Computed values

When Pb2GeBr6 [P-31m] is calculated with r2SCAN shifted to the HSE06 gap + SOC, the n<sub>o</sub>(589 nm) is 2.51 and the index of refraction for c-polarized light (589 nm) is 2.38.
When Ta2NbSi2 [P4/mbm] is calculated with GGA-PBEsol, the lowest zone-center optical phonon frequency (negative if imaginary) is 66.57 cm-1, the ab-plane electron-phonon resistivity at room temperature is 36.31 μΩ·cm, the c-axis electron-phonon resistivity at room temperature is 85.71 μΩ·cm, the λ<sub>ep</sub> is 0.774 and the electron mean free path at room temperature is 3.045 nm.
When hole transport in In<sub>2</sub>F<sub>3</sub> [C2/m, monoclinic] is calculated with r2SCAN + SOC, the 300 K Seebeck coefficient when doped to 1e+18 carriers per cubic centimeter is 527 uV/K, the 300 K Seebeck coefficient when doped to 1e+19 carriers per cubic centimeter is 331 uV/K, the 300 K Seebeck coefficient when doped to 1e+20 carriers per cubic centimeter is 150 uV/K and the 300 K Seebeck coefficient when doped to 1e+21 carriers per cubic centimeter is 36 uV/K.
When SrBi<sub>4</sub>Ti<sub>4</sub>O<sub>15</sub> [Cmc2<sub>1</sub>, orthorhombic] is calculated with an independent-particle absorption spectrum (r2SCAN, shifted to HSE06's gap), the calculated absorption onset relative to the band gap is 0.21 eV, the birefringence (λ = 589 nm) is 0.067 and the n(589 nm) is 2.38.